First-principles data

r2SCAN predicts that InGa5 (Cmmm) has a formation energy of 0.13 eV/atom.
HSE06 + SOC gives WGe2 (I4/mmm) a 300 K conductivity-to-relaxation-time ratio (undoped) of 140 ×10¹⁸ per Ω m s, a 600 K conductivity-to-relaxation-time ratio (undoped) of 150 ×10¹⁸ per Ω m s and a 900 K conductivity-to-relaxation-time ratio (undoped) of 160 ×10¹⁸ per Ω m s.
r2SCAN gives SnNi6Se2 (I4mm) a d ln μ/d ln V of the magnetic moment μ of 9.77 and a bulk modulus B of 129 GPa.
AM05 gives VAg3Te4 (P-43m) a formation energy of -0.03 eV/atom.
r2SCAN+U predicts that Mn3Mg2O8 (C2/m) has an E above hull of 6 meV/atom and a mass per unit volume of 4.31 g/cm3.
Boltzmann equation in r2SCAN+rVV10 gives SnSb2Te4 (R3m) a relative coherence contribution to the lattice thermal conductivity at room temperature (BTE, r2SCAN) of 11.89 % and an average phonon linewidth-to-frequency ratio at room temperature from the Boltzmann transport equation with r2SCAN of 2.73 %.
r2SCAN predicts that Rh2La6N (P2_1/c) has a number of 2p electrons per nitrogen atom in filled states of 3.9 and an occupied N 2p band center relative to the Fermi level of -3.20 eV.
r2SCAN predicts that SiP2O7 (P6_3/m) has a modulus of rigidity of 74.3 GPa, a Young's modulus of elasticity of 177 GPa, a Poisson's ratio of 0.19, a mass per unit volume of 2.89 g/cm3, a bulk modulus B of 84.9 GPa and a universal anisotropic index of 1.1. When SiP2O7 (AIII, monoclinic, P21/c) is measured, the density is 3.046 g/cm³ (single crystal, X-ray density, X-ray diffraction).
r2SCAN gives IrRhMo2 (Pmmm) a mass per unit volume of 13.83 g/cm3, a ⟨d_NN⟩ of 2.730 angstrom, a unit-cell edge length a of 2.740 angstrom, a length of lattice vector b of 3.895 angstrom, a cell length c of 5.480 angstrom and a ⟨d⟩ from the Ir site to its 12 NNs of 2.742 angstrom.
r2SCAN gives Ti2GdNaO6 (Pmn2_1) a modulus of rigidity of 84 GPa and a Young's modulus of elasticity of 215 GPa.
r2SCAN with HSE06 band edges gives Li on Zn's site in BaZnF4 (Cmc21) (remark: further charges may be stable) a full width at half maximum of the emission band at room temperature for electron capture at charge 0 of 0.83 eV.
r2SCAN+U predicts that Mn6Bi4O19 (I23) (remark: has imaginary modes; may be too low, without LO-TO splitting) has an upper limit of the phonon spectrum of 698 cm⁻¹.